Simulation summary

crystal, symmetry, system, method, remark, result
Bi6MoO12, R-3, electrons, HSE06 + spin-orbit coupling, -, highest power factor over relaxation time (300 K) 13 ×10¹⁰ W/(m K² s); highest power factor over relaxation time (600 K) 27 ×10¹⁰ W/(m K² s); highest power factor over relaxation time (900 K) 34 ×10¹⁰ W/(m K² s)
AuInTe2, I-42m, holes, HSE06 + spin-orbit coupling, -, highest power factor over relaxation time (300 K) 17 ×10¹⁰ W/(m K² s); highest power factor over relaxation time (600 K) 34 ×10¹⁰ W/(m K² s); highest power factor over relaxation time (900 K) 43 ×10¹⁰ W/(m K² s)
CuInP2Se6, "P-31c, #163", electrons in the conduction band, HSE06 + spin-orbit coupling, -, highest power factor over relaxation time (300 K) 3.7 ×10¹⁰ W/(m K² s); highest power factor over relaxation time (600 K) 12 ×10¹⁰ W/(m K² s); highest power factor over relaxation time (900 K) 22 ×10¹⁰ W/(m K² s)
La6MgGe2S14, "P3, #143", electrons in the conduction band, HSE06 + spin-orbit coupling, -, highest power factor over relaxation time (300 K) 7.1 ×10¹⁰ W/(m K² s); highest power factor over relaxation time (600 K) 14 ×10¹⁰ W/(m K² s); highest power factor over relaxation time (900 K) 18 ×10¹⁰ W/(m K² s)
BaAg2GeS4, "I-42m, #121", electrons in the conduction band, HSE06 + spin-orbit coupling, -, "highest power factor over relaxation time (with a coefficient of at least 100 microvolt per K, 600 K) 5.6 ×10¹⁰ W/(m K² s); highest power factor over relaxation time (with a coefficient of at least 100 microvolt per K, 900 K) 11 ×10¹⁰ W/(m K² s)"
BaLaCuTe2Se, "Cmcm, #63", holes, HSE06 + spin-orbit coupling, -, highest power factor over relaxation time (300 K) 6.5 ×10¹⁰ W/(m K² s); highest power factor over relaxation time (600 K) 17 ×10¹⁰ W/(m K² s); highest power factor over relaxation time (900 K) 26 ×10¹⁰ W/(m K² s)
ZnAlAsS, R3m, electrons, HSE06 + spin-orbit coupling, -, "highest power factor over relaxation time (with a coefficient of at least 100 microvolt per K, 300 K) 1.8 ×10¹⁰ W/(m K² s); highest power factor over relaxation time (with a coefficient of at least 100 microvolt per K, 600 K) 5.4 ×10¹⁰ W/(m K² s)"
barium phosphide (Ba5P4), "Cmce, #64", holes, r2SCAN + spin-orbit coupling, "The undoped crystal's own electrons and holes change the coefficient by 10 μV/K or more up to 10¹⁸ per cm³ at 900 K, and the second set's often at heavier doping and lower temperature too. Those values hang on the gap, and on giving electrons and holes the same relaxation time. r2SCAN usually makes a gap too narrow. HSE06 gives these bands a gap of 1.52 eV", highest power factor over relaxation time (300 K) 9.8 ×10¹⁰ W/(m K² s); highest power factor over relaxation time (600 K) 20 ×10¹⁰ W/(m K² s); highest power factor over relaxation time (900 K) 23 ×10¹⁰ W/(m K² s)
nickel rhodium phosphide (NiRhP), "P4/nmm, #129", electrons in the conduction band, r2SCAN + spin-orbit coupling, "The undoped crystal's own electrons and holes change the coefficient by 10 μV/K or more up to 10²¹ per cm³ at 300 K, up to 10²¹ at 600 K and up to 10²¹ at 900 K, and the second set's often at heavier doping and lower temperature too. Those values hang on the overlap, and on giving electrons and holes the same relaxation time. r2SCAN can close a real gap", highest power factor over relaxation time (300 K) 0.77 ×10¹⁰ W/(m K² s); highest power factor over relaxation time (600 K) 2.7 ×10¹⁰ W/(m K² s); highest power factor over relaxation time (900 K) 5.4 ×10¹⁰ W/(m K² s)
rocksalt LaBi, -, electrons in the conduction band, r2SCAN + spin-orbit coupling, "The undoped crystal's own electrons and holes change the coefficient by 10 μV/K or more up to 10²⁰ per cm³ at 300 K, up to 10²¹ at 600 K and up to 10²¹ at 900 K, and the second set's often at heavier doping and lower temperature too. Those values hang on the overlap, and on giving electrons and holes the same relaxation time. r2SCAN can close a real gap. HSE06 gives these bands no gap", highest power factor over relaxation time (300 K) 2.4 ×10¹⁰ W/(m K² s); highest power factor over relaxation time (600 K) 9.4 ×10¹⁰ W/(m K² s); highest power factor over relaxation time (900 K) 19 ×10¹⁰ W/(m K² s)
SrRh2(P2O7)2, "P-1, #2", holes, HSE06 + spin-orbit coupling, -, highest power factor over relaxation time (300 K) 9.1 ×10¹⁰ W/(m K² s); highest power factor over relaxation time (600 K) 12 ×10¹⁰ W/(m K² s); highest power factor over relaxation time (900 K) 13 ×10¹⁰ W/(m K² s)
TlP5, Pmc21, holes, HSE06 + spin-orbit coupling, -, "highest power factor over relaxation time (with a coefficient of at least 100 microvolt per K, 300 K) 11 ×10¹⁰ W/(m K² s)"
chalcopyrite ZnSiP2, "I-42d, #122", holes, HSE06 + spin-orbit coupling, -, "highest power factor over relaxation time (with a coefficient of at least 100 microvolt per K, 300 K) 16 ×10¹⁰ W/(m K² s)"
cesium neodymium tantalum oxide (CsNdTa2O7), "P4/mmm, #123", holes, HSE06, -, highest power factor over relaxation time (300 K) 12 ×10¹⁰ W/(m K² s); highest power factor over relaxation time (600 K) 27 ×10¹⁰ W/(m K² s); highest power factor over relaxation time (900 K) 39 ×10¹⁰ W/(m K² s)
BaCuTeF, "P4/nmm, #129", electrons in the conduction band, r2SCAN + spin-orbit coupling, -, highest power factor over relaxation time (300 K) 3.5 ×10¹⁰ W/(m K² s); highest power factor over relaxation time (600 K) 9.4 ×10¹⁰ W/(m K² s); highest power factor over relaxation time (900 K) 15 ×10¹⁰ W/(m K² s)
AgHgSbSe2, "P21/m, #11", holes, HSE06 + spin-orbit coupling, -, "highest power factor over relaxation time (with a coefficient of at least 100 microvolt per K, 300 K) 3.0 ×10¹⁰ W/(m K² s); highest power factor over relaxation time (with a coefficient of at least 100 microvolt per K, 600 K) 12 ×10¹⁰ W/(m K² s)"
gallium selenide (GaSe2), "P-1, #2", electrons in the conduction band, HSE06 + spin-orbit coupling, -, "highest power factor over relaxation time (with a coefficient of at least 100 microvolt per K, 300 K) 3.8 ×10¹⁰ W/(m K² s); highest power factor over relaxation time (with a coefficient of at least 100 microvolt per K, 600 K) 20 ×10¹⁰ W/(m K² s)"
Ba3TeS2, P-3m1, holes, HSE06 + spin-orbit coupling, -, highest power factor over relaxation time (300 K) 3.6 ×10¹⁰ W/(m K² s); highest power factor over relaxation time (600 K) 7.2 ×10¹⁰ W/(m K² s); highest power factor over relaxation time (900 K) 14 ×10¹⁰ W/(m K² s)
Al4GeS7, "Pmn21, #31", holes, HSE06 + spin-orbit coupling, -, highest power factor over relaxation time (300 K) 14 ×10¹⁰ W/(m K² s); highest power factor over relaxation time (600 K) 16 ×10¹⁰ W/(m K² s); highest power factor over relaxation time (900 K) 16 ×10¹⁰ W/(m K² s)
lanthanum copper sulfide (LaCuS2), "P21/c, #14", electrons in the conduction band, r2SCAN + spin-orbit coupling, -, highest power factor over relaxation time (300 K) 7.9 ×10¹⁰ W/(m K² s); highest power factor over relaxation time (600 K) 21 ×10¹⁰ W/(m K² s); highest power factor over relaxation time (900 K) 32 ×10¹⁰ W/(m K² s)
thallium palladium selenide (Tl2PdSe2), "Pbam, #55", electrons in the conduction band, r2SCAN + spin-orbit coupling, "The undoped crystal's own electrons and holes change the coefficient by 10 μV/K or more up to 10²⁰ per cm³ at 300 K, up to 10²¹ at 600 K and up to 10²¹ at 900 K, and the second set's often at heavier doping and lower temperature too. Those values hang on the overlap, and on giving electrons and holes the same relaxation time. r2SCAN can close a real gap. HSE06 gives these bands a gap of 0.11 eV", "highest power factor over relaxation time (with a coefficient of at least 100 microvolt per K, 600 K) 49 ×10¹⁰ W/(m K² s); highest power factor over relaxation time (with a coefficient of at least 100 microvolt per K, 900 K) 58 ×10¹⁰ W/(m K² s)"
hafnium titanium platinum antimonide (Hf2TiPt4Sb4), "I-42m, #121", electrons in the conduction band, r2SCAN + spin-orbit coupling, "The undoped crystal's own electrons and holes change the coefficient by 10 μV/K or more up to 10¹⁸ per cm³ at 900 K, and the second set's often at heavier doping and lower temperature too. Those values hang on the gap, and on giving electrons and holes the same relaxation time. HSE06 gives these bands a gap of 1.19 eV", "highest power factor over relaxation time (with a coefficient of at least 100 microvolt per K, 300 K) 2.9 ×10¹⁰ W/(m K² s)"
calcium hafnium zirconium nitride (Ca3HfZr2N6), "C2/m, #12", electrons in the conduction band, HSE06 + spin-orbit coupling, -, highest power factor over relaxation time (300 K) 10 ×10¹⁰ W/(m K² s); highest power factor over relaxation time (600 K) 28 ×10¹⁰ W/(m K² s); highest power factor over relaxation time (900 K) 51 ×10¹⁰ W/(m K² s)
barium lanthanum gallium oxide (BaLaGaO4), "P212121, #19", holes, HSE06 + spin-orbit coupling, -, highest power factor over relaxation time (300 K) 10 ×10¹⁰ W/(m K² s); highest power factor over relaxation time (600 K) 17 ×10¹⁰ W/(m K² s); highest power factor over relaxation time (900 K) 19 ×10¹⁰ W/(m K² s)
CsClO3, R3m, electrons, r2SCAN + spin-orbit coupling, -, highest power factor over relaxation time (300 K) 10 ×10¹⁰ W/(m K² s); highest power factor over relaxation time (600 K) 30 ×10¹⁰ W/(m K² s); highest power factor over relaxation time (900 K) 51 ×10¹⁰ W/(m K² s)
bismuth magnesium tin oxide (Bi2MgSnO6), "R3, #146", electrons in the conduction band, r2SCAN + spin-orbit coupling, -, highest power factor over relaxation time (300 K) 10 ×10¹⁰ W/(m K² s); highest power factor over relaxation time (600 K) 24 ×10¹⁰ W/(m K² s); highest power factor over relaxation time (900 K) 32 ×10¹⁰ W/(m K² s)
cubic Ba2BiSbO6, -, holes, HSE06 + spin-orbit coupling, -, highest power factor over relaxation time (300 K) 25 ×10¹⁰ W/(m K² s); highest power factor over relaxation time (600 K) 52 ×10¹⁰ W/(m K² s); highest power factor over relaxation time (900 K) 72 ×10¹⁰ W/(m K² s)
LaPO4, P21/c, electrons, r2SCAN + spin-orbit coupling, "The electrons are so heavy that they may hop rather than move in bands, which the calculation assumes", highest power factor over relaxation time (300 K) 1.6 ×10¹⁰ W/(m K² s); highest power factor over relaxation time (600 K) 1.1 ×10¹⁰ W/(m K² s); highest power factor over relaxation time (900 K) 0.80 ×10¹⁰ W/(m K² s)
C12H8O14Sr2, "P-1, #2", electrons in the conduction band, HSE06 + spin-orbit coupling, "The electrons are so heavy that they may hop rather than move in bands, which the calculation assumes", highest power factor over relaxation time (300 K) 5.7 ×10¹⁰ W/(m K² s); highest power factor over relaxation time (600 K) 4.1 ×10¹⁰ W/(m K² s); highest power factor over relaxation time (900 K) 2.9 ×10¹⁰ W/(m K² s)
BaLaAgTe2Se, "Cmcm, #63", electrons in the conduction band, r2SCAN + spin-orbit coupling, -, highest power factor over relaxation time (300 K) 3.5 ×10¹⁰ W/(m K² s); highest power factor over relaxation time (600 K) 9.6 ×10¹⁰ W/(m K² s); highest power factor over relaxation time (900 K) 17 ×10¹⁰ W/(m K² s)
topaz-type Al2GeO4F2, -, holes, r2SCAN + spin-orbit coupling, -, highest power factor over relaxation time (300 K) 7.4 ×10¹⁰ W/(m K² s); highest power factor over relaxation time (600 K) 16 ×10¹⁰ W/(m K² s); highest power factor over relaxation time (900 K) 20 ×10¹⁰ W/(m K² s)
clinopyroxene ZnSiO3, -, holes, r2SCAN + spin-orbit coupling, -, highest power factor over relaxation time (300 K) 11 ×10¹⁰ W/(m K² s); highest power factor over relaxation time (600 K) 16 ×10¹⁰ W/(m K² s); highest power factor over relaxation time (900 K) 17 ×10¹⁰ W/(m K² s)